Simulation summary

We ran r2SCAN on intermetallic La$_{3}$RuSn (space group #6) and found that its mean Bader basin volume (La) is 26.6 Å³, its mean Bader basin volume (Ru) is 29.0 Å³ and its mean Bader basin volume (Sn) is 44.3 Å³.
When SrPtP (space group P63/mmc) is calculated with vdW-DF3-opt2, the computed band gap is 0.00 eV.
When α-Li$_{3}$N (+2% (0001) biaxial strain, out-of-plane dimension fixed) is calculated with PBEsol (remark: doubtful: two programs disagree under PBEsol), the lowest optical phonon at the zone centre (negative if imaginary) is -36.61 cm⁻¹.
When Sc$_{3}$CoAl$_{3}$Ge$_{2}$ (scandium cobalt aluminum germanide) (space group #189) is calculated with r2SCAN, the unscreened plasma energy of free electrons is 2.85 eV, the least unscreened plasma energy over polarisations is 2.73 eV, the lowest plasmon is 16.27 eV, the sunlight absorbed by an opaque piece is 50 %, the daylight through a 10 nm film is 21 % and the width of hyperbolic range is 0.00 eV.
We ran r2SCAN on InNbO$_{4}$ (indium niobium oxide) (space group #30) (remark: signs depend on the cell's orientation) and found that its piezoelectric stress coefficient (e15) is 0.38 C/m², its piezoelectric stress coefficient (e24) is 2.07 C/m², its piezoelectric stress coefficient (e31) is 0.45 C/m², its piezoelectric stress coefficient (e32) is 0.59 C/m² and its piezoelectric stress coefficient (e33) is 1.15 C/m².
When the O 1s level in Hf$_{7}$ZrO$_{16}$ (hafnium zirconium oxide) (space group #119) (reference: IrO2, in space group 136) is calculated with r2SCAN, the binding energy from the valence band top is 527.77 eV, the binding energy shift is -2.23 eV, the initial state part of the shift is -3.85 eV and the screening part of the shift is 1.62 eV.
We ran PBEsol on Co6SiSb (space group P4/mmm) (-0.75% uniaxial strain along [001]) and found that its energy relative to the unstrained cell is 0.471 meV/atom and its uniaxial stress, positive in tension is -1.363 GPa.
We ran r2SCAN+SOC on Ag$_{2}$SeTe (space group #8) (remark: The undoped crystal's own electrons and holes change the coefficient by 10 μV/K or more up to 10²¹ per cm³ at 300 K, up to 10²¹ at 600 K and up to 10²¹ at 900 K, and the second set's often at heavier doping and lower temperature too. Those values, of which some even have their sign reversed, hang on the overlap, and on giving electrons and holes the same relaxation time. r2SCAN can close a real gap. HSE06 gives these bands no gap) and found that its undoped carriers of each sign (300 K) is 6.9e+20 per cm³, its undoped carriers of each sign (600 K) is 7.2e+20 per cm³ and its undoped carriers of each sign (900 K) is 7.8e+20 per cm³.
When the 193Ir Mössbauer spectrum of K$_{2}$Tl$_{2}$IrO$_{6}$ (potassium thallium iridium oxide) (space group #12) is calculated with r2SCAN, the isomer shift against Ir metal (Ir) is -0.25 mm/s.
When Li$_{3}$Nb$_{2}$VO$_{6}$ (lithium niobium vanadium oxide) (space group #12) is calculated with HSE06, the computed least direct gap is 1.26 eV.
We ran r2SCAN+rVV10 on C$_{14}$H$_{8}$Mn$_{2}$N$_{12}$W (space group #2) and found that its bulk over shear modulus is 1.88, its longitudinal sound speed is 4.03 km/s, its transverse sound speed is 2.25 km/s, its mean sound speed is 2.50 km/s, its Debye temperature is 318 K and its minimum lattice thermal conductivity is 0.86 W/(m K).
When GdScCu4 (space group Pmna) (2 + 2 superlattice) is calculated with PET-OMat-S (machine-learned potential), the bulk modulus is 86 GPa.